With r2SCAN+rVV10, we obtain for Cu2CdSiSe4 (Pmn21) a unit-cell volume of 353.4 Å³, a number of formula units Z of 2 and a volume per atom of 22.09 Å³.